[RPBE] Ni4Pd5 (Immm), (011) surface: hydrogen adsorption energy calculated with the RPBE functional = -0.26 eV, E_ads of CO (RPBE) = -1.37 eV, E_ads(H) − E_ads(CO) (RPBE) = 1.11 eV